Computed values

Co3Fe5 (space group Pmm2) by PBEsol+DMFT => largest lasting moment of a d shell in the paramagnet 1.767 μB, largest instantaneous moment of a d shell 2.387 μB, mass enhancement of the quasiparticles 3.177
CaAs$_{2}$S$_{4}$ (space group R-3m) by HSE06+D3(BJ) => calculated smallest direct gap 1.737 eV, hole mass (harmonic mean over directions) 0.971 m_e
MgTaVO6 (space group P42nm) by DFT-r2SCAN => electron mass (in the ab plane) 3.4 m_e, electron mass (along c) 1.7 m_e
NaLi$_{3}$(NH$_{2}$)$_{4}$ (space group I-4) by DFT-r2SCAN => powder d 0.17 pm/V, largest d with pump and harmonic polarised alike 0.23 pm/V, Miller ratio 0.052 pm/V
CaCo$_{2}$Ga$_{5}$ (space group Immm) by DFT-r2SCAN => bulk modulus 80 GPa
MgMn$_{3}$Te$_{4}$ (space group P-4m2) by r2SCAN+rVV10 => isochoric specific heat at 298 K 0.272 J/(g K)
TiPd$_{2}$ (space group I4/mmm), Li$_\text{Pd}$, site fraction 1/18 by DFT-r2SCAN => density of states within about 0.4 eV of the Fermi level 0.579 states/eV per atom
IrBi₂ (space group Pnnm) by r2SCAN+rVV10 => nearest neighbours (Ir–Bi) 2.72 Å